Calculations on the neutral Si_Sn defect in ordered Sn0.5Si0.5O2 [Cmmm] (supercell size: 24 atoms, reference: pure elements) with MACE-MPA-0 (machine-learned potential) yield a defect formation enthalpy ΔHf of -2.43 eV.
Calculations on L12 TiCo3 [Pm-3m] with GGA-PBEsol yield a near-Fermi-level density of states (DOS, window half-width ≈ 0.2 eV) of 1.364 states/eV per atom, an average band velocity magnitude at EF of 2.267 10⁵ m/s, a spin polarization P close to the Fermi level of -36.54 % and a maximum local spin moment of 0.899 Bohr magnetons.
With r²SCAN, we obtain for Sc(CN2)F [Pmmm] an electronic part of the relative permittivity at the r²SCAN level of 3.60.
Calculations on Mg2GeO4 [P-3m1] (+1% equibiaxial strain in (0001), other strain components zero) with GGA-PBE yield a static k value of 9.7.
Calculations on V6O5F2 [R-3m] with r²SCAN+U+rVV10 yield a calculated min. direct gap of 2.92 eV.
With PET-OMAD-S (machine-learned potential), we obtain for NaTlO2 (sodium thallium oxide) [R-3m] a C44 of 31.02 GPa, a Poisson's ratio from the Hill-averaged bulk and shear moduli of 0.285, an aggregate compressional wave velocity VP of 4.036 km/s, a transverse sound velocity vt of the polycrystalline aggregate of 2.213 km/s and a Debye temperature ΘD from the average sound velocity of 308.3 K.
With r²SCAN+U, we obtain for AgFe2OF5 [Imma] a V/N of 15.2 Å³ per atom.
With r²SCAN, we obtain for ThSiO4 [I4_1/a] an electronic part of the relative permittivity at the r²SCAN level of 3.87.